Computed values

Q: What does r²SCAN give for FeNiGe4 (space group No. 140)?
A: The ε2 at 3 eV excluding the intraband (Drude) term is 23 and the ε2 at 5 eV excluding the intraband (Drude) term is 14.

Q: What does r²SCAN give for Y2MgN (space group No. 194)?
A: The ε2 at 0.5 eV excluding the intraband (Drude) term is 64, the ε2 at 0.75 eV excluding the intraband (Drude) term is 61, the ε2 at 1 eV excluding the intraband (Drude) term is 35, the ε2 at 1.25 eV excluding the intraband (Drude) term is 17, the ε2 at 1.5 eV excluding the intraband (Drude) term is 16 and the ε2 at 2 eV excluding the intraband (Drude) term is 9.7.

Q: What does r²SCAN give for TaVW4 (space group No. 123)?
A: The ε2 at 3 eV excluding the intraband (Drude) term is 20 and the ε2 at 5 eV excluding the intraband (Drude) term is 22.

Task: estimate the r²SCAN result for Ti2TaAlC2 (space group P63/mmc).
Answer: ε2 at 0.5 eV excluding the intraband (Drude) term 54, ε2 at 0.75 eV excluding the intraband (Drude) term 34, ε2 at 1 eV excluding the intraband (Drude) term 26, ε2 at 1.25 eV excluding the intraband (Drude) term 24, ε2 at 1.5 eV excluding the intraband (Drude) term 29 and ε2 at 2 eV excluding the intraband (Drude) term 17

Q: What does r²SCAN give for Ba2Ag5Ga4 (space group No. 69)?
A: The ε2 at 0.5 eV excluding the intraband (Drude) term is 59, the ε2 at 0.75 eV excluding the intraband (Drude) term is 44, the ε2 at 1 eV excluding the intraband (Drude) term is 40, the ε2 at 1.25 eV excluding the intraband (Drude) term is 33, the ε2 at 1.5 eV excluding the intraband (Drude) term is 26 and the ε2 at 2 eV excluding the intraband (Drude) term is 15.

Task: estimate the r²SCAN result for HfTiNb14 (space group No. 65).
Answer: ε2 at 0.5 eV excluding the intraband (Drude) term 127, ε2 at 0.75 eV excluding the intraband (Drude) term 59, ε2 at 1 eV excluding the intraband (Drude) term 28, ε2 at 1.25 eV excluding the intraband (Drude) term 20, ε2 at 1.5 eV excluding the intraband (Drude) term 16 and ε2 at 2 eV excluding the intraband (Drude) term 15

Task: estimate the r2SCAN+rVV10 result for YZrSb2 (space group No. 166).
Answer: ε2 at 0.5 eV excluding the intraband (Drude) term 16, ε2 at 0.75 eV excluding the intraband (Drude) term 14, ε2 at 1 eV excluding the intraband (Drude) term 11, ε2 at 1.25 eV excluding the intraband (Drude) term 10, ε2 at 1.5 eV excluding the intraband (Drude) term 11 and ε2 at 2 eV excluding the intraband (Drude) term 12

Task: estimate the r²SCAN result for LiSr4Ag3 (space group No. 25).
Answer: ε2 at 3 eV excluding the intraband (Drude) term 2.7 and ε2 at 5 eV excluding the intraband (Drude) term 2.2

Task: estimate the r²SCAN result for YHf3Al8 (space group No. 160).
Answer: ε2 at 3 eV excluding the intraband (Drude) term 18 and ε2 at 5 eV excluding the intraband (Drude) term 11

Task: estimate the r²SCAN result for Sc2Pt4AlGe (space group No. 38).
Answer: ε2 at 3 eV excluding the intraband (Drude) term 14 and ε2 at 5 eV excluding the intraband (Drude) term 10

Q: What does r²SCAN give for Hf4InGaC2 (space group P-6m2)?
A: The ε2 at 0.5 eV excluding the intraband (Drude) term is 22, the ε2 at 0.75 eV excluding the intraband (Drude) term is 22, the ε2 at 1 eV excluding the intraband (Drude) term is 21, the ε2 at 1.25 eV excluding the intraband (Drude) term is 17, the ε2 at 1.5 eV excluding the intraband (Drude) term is 17 and the ε2 at 2 eV excluding the intraband (Drude) term is 19.

Task: estimate the r²SCAN result for ZrAg2Zn3 (space group P4/mmm).
Answer: ε2 at 0.5 eV excluding the intraband (Drude) term 77, ε2 at 0.75 eV excluding the intraband (Drude) term 63, ε2 at 1 eV excluding the intraband (Drude) term 54, ε2 at 1.25 eV excluding the intraband (Drude) term 34, ε2 at 1.5 eV excluding the intraband (Drude) term 20 and ε2 at 2 eV excluding the intraband (Drude) term 9.5